First-principles data

| Compound | Space group | Functional | Volume of the unit cell (Z = 2) [Å³] |
|---|---|---|---|
| Na2AlSi3ON5 | Pc, No. 7 | r2SCAN | 259.9 |